Calculated properties

* Na2CaHfTe4 (P2/m): rev-vdW-DF2 cell volume 240.3 Å³, number of atoms in the cell 8
* TiCoSi (P-62m): PET-OMat-S (machine-learned potential) unit cell volume 116.8 Å³, number of formula units Z 3
* fluorite-type PtAl2 (Fm-3m): MACE-MPA-0 (machine-learned potential) volume of the unit cell 208.8 Å³, number of formula units Z 4, volume per atom 17.40 Å³
* Y2Fe2Ga (P2/m): r2SCAN conventional cell volume 96.22 Å³, number of formula units Z 1
* CdB4Ga (Pmmm): r2SCAN volume of the unit cell (Z = 1) 62.40 Å³
* TiAgAl2 (I-4m2): r²SCAN+SOC cell volume V (Z = 2) 129.5 Å³
* HfTiCu2Si4 (P4mm): PBEsol volume of the conventional unit cell 112.7 Å³, number of atoms in the cell 8
* CaN6 (Fddd): PBEsol cell volume 725.4 Å³, number of atoms in the cell 56, volume per atom 12.95 Å³
* Sc3CoGa3Ge2 (P-62m): r²SCAN+rVV10 unit cell volume (9 atoms) 148.4 Å³, volume per atom 16.49 Å³
* Ni3Be2Bi (P4/nmm): r²SCAN+rVV10 volume of the conventional unit cell (Z = 2) 154.4 Å³
* KNb3Cl8 (P3m1): r²SCAN+rVV10 conventional cell volume (12 atoms) 309.0 Å³
* La2FeAlO6 (P4/mmm): LDA volume of the conventional unit cell (Z = 1) 106.0 Å³, volume per atom 10.60 Å³